Computed values

ordered In$_{1.5}$Al$_{0.5}$F$_3$ [Fmmm] by HSE06+SOC => n$_i$(900 K) 3.4e+15 cm^-3
Hf2ZrPt4Sb4 [I-42m] by r²SCAN+SOC (remark: The undoped crystal's own electrons and holes change the coefficient by 10 μV/K or more up to 10¹⁸ per cm³ at 900 K, and the second set's often at heavier doping and lower temperature too. Those values hang on the gap, and on giving electrons and holes the same relaxation time. HSE06 gives these bands a gap of 1.33 eV) => n$_i$(600 K) 1.7e+15 cm^-3, n$_i$(900 K) 1.7e+17 cm^-3
scandium rhodium carbide ScRh$_3$C [Pm$\bar{3}$m] by HSE06+SOC => n$_i$(300 K) 5.9e+19 cm^-3, n$_i$(600 K) 9.5e+19 cm^-3, n$_i$(900 K) 1.8e+20 cm^-3
GeS [P2$_1$/m] by r²SCAN+SOC (remark: The undoped crystal's own electrons and holes change the coefficient by 10 μV/K or more up to 10¹⁹ per cm³ at 600 K and up to 10¹⁹ at 900 K, and the second set's often at heavier doping and lower temperature too. Those values hang on the gap, and on giving electrons and holes the same relaxation time. r2SCAN usually makes a gap too narrow. HSE06 gives these bands a gap of 0.47 eV) => n$_i$(300 K) 5.5e+16 cm^-3, n$_i$(600 K) 1.6e+18 cm^-3, n$_i$(900 K) 7e+18 cm^-3
cesium palladium chloride CsPdCl$_3$ [Ibam] by r²SCAN+SOC (remark: The undoped crystal's own electrons and holes change the coefficient by 10 μV/K or more up to 10¹⁸ per cm³ at 900 K, and the second set's often at heavier doping and lower temperature too. Those values hang on the gap, and on giving electrons and holes the same relaxation time. r2SCAN usually makes a gap too narrow. HSE06 gives these bands a gap of 3.05 eV; The holes are so heavy that they may hop rather than move in bands, which the calculation assumes) => n$_i$(900 K) 5.8e+16 cm^-3
hafnium nickel antimonide Hf$_3$Ni$_4$Sb$_4$ [I$\bar{4}$2m] by HSE06+SOC => n$_i$(600 K) 4.3e+16 cm^-3, n$_i$(900 K) 1.3e+18 cm^-3
scandium hafnium sulfide Sc$_2$HfS$_5$ [Cmcm] by r²SCAN+SOC => n$_i$(900 K) 3.1e+15 cm^-3
half-Heusler LuNiBi [F-43m] by r²SCAN+SOC (remark: The undoped crystal's own electrons and holes change the coefficient by 10 μV/K or more up to 10¹⁹ per cm³ at 300 K, up to 10²⁰ at 600 K and up to 10²⁰ at 900 K, and the second set's often at heavier doping and lower temperature too. Those values, of which some even have their sign reversed, hang on the gap, and on giving electrons and holes the same relaxation time. HSE06 gives these bands a gap of 0.09 eV) => n$_i$(300 K) 2.3e+18 cm^-3, n$_i$(600 K) 2.2e+19 cm^-3, n$_i$(900 K) 6.1e+19 cm^-3
Al$_2$CO [R$\bar{3}$m] by HSE06+SOC => n$_i$(900 K) 1.2e+15 cm^-3
ordered CuInSe$_{1.5}$S$_{0.5}$ [C2] by HSE06+SOC => n$_i$(600 K) 4.2e+15 cm^-3, n$_i$(900 K) 1.4e+17 cm^-3
ThFe4P12 [Im-3] by r²SCAN+SOC (remark: The undoped crystal's own electrons and holes change the coefficient by 10 μV/K or more up to 10¹⁸ per cm³ at 900 K, and the second set's often at heavier doping and lower temperature too. Those values hang on the gap, and on giving electrons and holes the same relaxation time. r2SCAN usually makes a gap too narrow. HSE06 gives these bands a gap of 1.05 eV) => n$_i$(600 K) 5.4e+16 cm^-3, n$_i$(900 K) 1.3e+18 cm^-3
HfGeSe [P4/nmm] by r²SCAN+SOC (remark: The undoped crystal's own electrons and holes change the coefficient by 10 μV/K or more up to 10²⁰ per cm³ at 300 K, up to 10²¹ at 600 K and up to 10²¹ at 900 K, and the second set's often at heavier doping and lower temperature too. Those values hang on the overlap, and on giving electrons and holes the same relaxation time. r2SCAN can close a real gap. HSE06 gives these bands no gap) => n$_i$(300 K) 1.6e+20 cm^-3, n$_i$(600 K) 2.7e+20 cm^-3, n$_i$(900 K) 4.1e+20 cm^-3
hafnium sulfide HfS$_2$ [R$\bar{3}$m] by r²SCAN+SOC (remark: The undoped crystal's own electrons and holes change the coefficient by 10 μV/K or more up to 10¹⁸ per cm³ at 900 K, and the second set's often at heavier doping and lower temperature too. Those values hang on the gap, and on giving electrons and holes the same relaxation time. r2SCAN usually makes a gap too narrow. HSE06 gives these bands a gap of 1.80 eV) => n$_i$(600 K) 7.6e+14 cm^-3, n$_i$(900 K) 9.1e+16 cm^-3
silver copper gallium oxide AgCuGa$_2$O$_4$ [P$\bar{6}$m2] by r²SCAN+SOC (remark: The undoped crystal's own electrons and holes change the coefficient by 10 μV/K or more up to 10¹⁹ per cm³ at 600 K and up to 10²⁰ at 900 K, and the second set's often at heavier doping and lower temperature too. Those values, of which some even have their sign reversed, hang on the gap, and on giving electrons and holes the same relaxation time. r2SCAN usually makes a gap too narrow. HSE06 gives these bands a gap of 1.64 eV) => n$_i$(600 K) 6.4e+17 cm^-3, n$_i$(900 K) 7.2e+18 cm^-3
TlAgSe [Pnma] by HSE06+SOC => n$_i$(600 K) 4.2e+15 cm^-3, n$_i$(900 K) 2.3e+17 cm^-3
MgB$_2$C$_2$ [Pnnm] by r²SCAN+SOC => n$_i$(900 K) 8.8e+15 cm^-3
Ruddlesden-Popper Ba$_4$Zr$_3$S$_{10}$ [I4/mmm] by r²SCAN+SOC (remark: The undoped crystal's own electrons and holes change the coefficient by 10 μV/K or more up to 10¹⁸ per cm³ at 600 K and up to 10¹⁹ at 900 K, and the second set's often at heavier doping and lower temperature too. Those values, of which some even have their sign reversed, hang on the gap, and on giving electrons and holes the same relaxation time. r2SCAN usually makes a gap too narrow. HSE06 gives these bands a gap of 1.18 eV) => n$_i$(600 K) 1e+17 cm^-3, n$_i$(900 K) 1.9e+18 cm^-3
ZnGeSe$_2$ [P3m1] by r²SCAN+SOC => n$_i$(600 K) 3.4e+14 cm^-3, n$_i$(900 K) 4.4e+16 cm^-3
barium zinc antimonide Ba$_2$ZnSb$_2$ [Ibam] by HSE06+SOC => n$_i$(300 K) 2.4e+14 cm^-3, n$_i$(600 K) 2.2e+17 cm^-3, n$_i$(900 K) 3e+18 cm^-3
AgAsSe$_3$F$_6$ [C2/m] by r²SCAN+SOC => n$_i$(900 K) 4.3e+15 cm^-3
calcium rhodium germanide CaRh$_2$Ge$_2$ [I4/mmm] by HSE06+SOC => n$_i$(300 K) 5.1e+21 cm^-3, n$_i$(600 K) 5.1e+21 cm^-3, n$_i$(900 K) 5.1e+21 cm^-3
Ba2BiSbS5 [Cmc21] by HSE06+SOC => n$_i$(300 K) 3.3e+17 cm^-3, n$_i$(600 K) 7.1e+18 cm^-3, n$_i$(900 K) 2.6e+19 cm^-3
ordered CdTe$_{0.5}$Se$_{0.5}$ [R3m] by HSE06+SOC => n$_i$(600 K) 4.9e+15 cm^-3, n$_i$(900 K) 1.3e+17 cm^-3
Cu$_2$BeSiSe$_4$ [I$\bar{4}$2m] by HSE06+SOC => n$_i$(900 K) 2.8e+15 cm^-3
Ba$_2$Ca$_2$BiAsO [I4mm] by r²SCAN+SOC (remark: The undoped crystal's own electrons and holes change the coefficient by 10 μV/K or more up to 10¹⁹ per cm³ at 600 K and up to 10¹⁹ at 900 K, and the second set's often at heavier doping and lower temperature too. Those values hang on the gap, and on giving electrons and holes the same relaxation time. r2SCAN usually makes a gap too narrow. HSE06 gives these bands a gap of 0.39 eV) => n$_i$(300 K) 4.2e+16 cm^-3, n$_i$(600 K) 1.4e+18 cm^-3, n$_i$(900 K) 6.6e+18 cm^-3
silver copper indium sulfide AgCuIn$_2$S$_4$ [I$\bar{4}$2m] by HSE06+SOC => n$_i$(600 K) 6.5e+14 cm^-3, n$_i$(900 K) 4.7e+16 cm^-3
FeGeSe [P2$_1$/c] by r²SCAN+SOC (remark: The undoped crystal's own electrons and holes change the coefficient by 10 μV/K or more up to 10²⁰ per cm³ at 600 K and up to 10²⁰ at 900 K, and the second set's often at heavier doping and lower temperature too. Those values, of which some even have their sign reversed, hang on the gap, and on giving electrons and holes the same relaxation time. r2SCAN usually makes a gap too narrow) => n$_i$(300 K) 1.5e+16 cm^-3, n$_i$(600 K) 6.3e+18 cm^-3, n$_i$(900 K) 6.5e+19 cm^-3
mercury arsenide HgAs$_2$ [P$\bar{3}$m1] by HSE06+SOC => n$_i$(300 K) 8.1e+16 cm^-3, n$_i$(600 K) 3.1e+18 cm^-3, n$_i$(900 K) 1.3e+19 cm^-3
ThGeS [I4/mmm] by HSE06+SOC => n$_i$(300 K) 8.2e+20 cm^-3, n$_i$(600 K) 8.3e+20 cm^-3, n$_i$(900 K) 8.7e+20 cm^-3
delta′-NbN by HSE06+SOC => n$_i$(300 K) 2.2e+21 cm^-3, n$_i$(600 K) 2.2e+21 cm^-3, n$_i$(900 K) 2.3e+21 cm^-3
calcium lanthanum tantalum nitride CaLa$_2$Ta$_2$N$_6$ [I4/mmm] by HSE06+SOC => n$_i$(600 K) 3.2e+16 cm^-3, n$_i$(900 K) 7.6e+17 cm^-3
thorium aluminum hydride Th$_2$AlH$_4$ [I4/mcm] by HSE06+SOC => n$_i$(300 K) 1.6e+21 cm^-3, n$_i$(600 K) 1.6e+21 cm^-3, n$_i$(900 K) 1.7e+21 cm^-3